First-principles data

Formula  Theory  Remark  VBO (4H-SiC − Ga0.8Ti0.2O1.6) [eV]
a-Ga0.8Ti0.2O1.6 on 4H-SiC  r²SCAN with hybrid band edges  a learned potential made the glass  2.274